Simulation summary

MS-B86bl predicts that rock-salt GaAs (Fm-3m) has a volume of the conventional unit cell (8 atoms) of 149.8 Å³.

PBEsol gives zinc sulfide (ZnS) (P42/mnm) a cell volume of 161.9 Å³ and a number of atoms in the cell of 8.

HSE06 gives Au4InPd7 (P-43m) a unit cell volume (12 atoms) of 234.7 Å³.

vdW-DF3-opt1 gives zirconium trisulfide (ZrS3) (P21/m) a unit cell volume of 163.5 Å³ and a number of atoms in the cell of 8.